First-principles data

According to r²SCAN+U shifted to the HSE06 gap, Fr3CrF6 (space group Fm-3m) has an onset of direct absorption at 10 per μm of 8.00 eV, a direct absorption at 589 nm of 0.00 per μm and an efficiency of an ideal solar cell 0.5 μm thick by direct absorption of 0.0 %. According to r²SCAN shifted to the HSE06 gap, Li3TlMg4F12 (space group Im-3) has an onset of direct absorption at 10 per μm of 6.95 eV, a direct absorption at 589 nm of 0.00 per μm and an efficiency of an ideal solar cell 0.5 μm thick by direct absorption of 0.0 %. At the r²SCAN shifted to the HSE06 gap level, LiNpF6 (space group Fm-3m) shows an onset of direct absorption at 10 per μm of 6.29 eV, a direct absorption at 589 nm of 0.00 per μm and an efficiency of an ideal solar cell 0.5 μm thick by direct absorption of 0.3 %. At the r²SCAN+rVV10 shifted to the HSE06 gap level, ZnInF3 (space group Cmcm) shows an onset of direct absorption at 10 per μm of 0.61 eV and an efficiency of an ideal solar cell 0.5 μm thick by direct absorption of 18.4 %.